DFT results

BInNP in #156
functional: PET-OMat-S (machine-learned potential)
volume of the unit cell: 56.48 Å³
number of formula units Z: 1

BaHf2O6Pb in #38
functional: SevenNet-0 (machine-learned potential)
volume of the unit cell: 294.2 Å³
number of formula units Z: 2

BiMnNTh in #129
functional: r²SCAN+rVV10
volume of the unit cell: 174.6 Å³
number of formula units Z: 2

CeO4Ra2 in #55
functional: r2SCAN meta-GGA
volume of the unit cell: 276.2 Å³
number of atoms in the cell: 14

AgPtTi2 in #123
functional: EAM (force field)
volume of the unit cell: 67.10 Å³
number of formula units Z: 1
volume per atom: 16.78 Å³

Ba2O6SnZr in #87
functional: rigid-ion Morse (force field)
volume of the unit cell: 287.9 Å³
number of atoms in the cell: 20
volume per atom: 14.40 Å³

NiSnN2 in I-42d
functional: DFT (PBEsol)
volume of the unit cell (Z = 4): 201.5 Å³

BGaInP3 in #186
functional: r²SCAN+rVV10
volume of the unit cell (12 atoms): 226.2 Å³

Hf3Sb in #82
functional: r2SCAN meta-GGA
volume of the unit cell (Z = 8): 710.7 Å³

half-Heusler CoMnSb in #216
functional: r2SCAN meta-GGA
remark: doubtful
volume of the unit cell: 199.7 Å³
number of formula units Z: 4

Cu2IrMg in P4/mmm
functional: HSE03
volume of the unit cell (Z = 1): 54.06 Å³

AlAs3Ga3P in #38
functional: DFT (PBEsol)
volume of the unit cell: 352.8 Å³
number of formula units Z: 2

ScSb3Se6 in R3m
functional: r²SCAN+D3(BJ)
volume of the unit cell (hexagonal axes): 790.1 Å³
number of formula units Z: 3

Al2AsGa2Sb3 in #160
functional: DFT-LDA
volume of the unit cell (hexagonal axes): 640.6 Å³
number of formula units Z: 3

CoSc8Sn2 in #71
functional: r2SCAN meta-GGA
volume of the unit cell (Z = 2): 483.8 Å³

Ru3Ti2 in #139
functional: r2SCAN meta-GGA
volume of the unit cell: 143.4 Å³
number of formula units Z: 2

SrPd4Si in Pmma
functional: r2SCAN meta-GGA
volume of the unit cell: 216.1 Å³
number of atoms in the cell: 12
volume per atom: 18.01 Å³

C12H8Br2AuN4 in #2
functional: r²SCAN+D3(BJ)
volume of the unit cell (Z = 1): 337.6 Å³
volume per atom: 12.50 Å³

Ba4Bi2Cd2O12 in #6
functional: r²SCAN+rVV10
volume of the unit cell (Z = 1): 317.8 Å³
volume per atom: 15.89 Å³

HgS5SeZn5 in #156
functional: WC
volume of the unit cell (12 atoms): 248.4 Å³

InBiO4 in Cmmm
functional: r2SCAN meta-GGA
volume of the unit cell (12 atoms): 161.2 Å³

Fr5O6Pu in #12
functional: r²SCAN+U
volume of the unit cell: 602.6 Å³
number of formula units Z: 2

perovskite F3MnNa
functional: r²SCANh
volume of the unit cell (20 atoms): 249.0 Å³
volume per atom: 12.45 Å³

ScPb in Pnma
functional: HSE06 hybrid DFT
volume of the unit cell: 201.1 Å³
number of atoms in the cell: 8